First-principles data

* C₁₃H₁₄F₃NO₃ (No. 4): r²SCAN+rVV10 DOS effective mass md* of the conduction band 8.5 mₑ, effective conduction band density of states (300 K) 6.3e+20 cm⁻³, splitting between the lowest and second-lowest conduction bands 0.06 eV, valence-band hole effective mass 7.9 mₑ, valence-band density-of-states effective mass 6.2 mₑ, NV (300 K) 3.9e+20 cm⁻³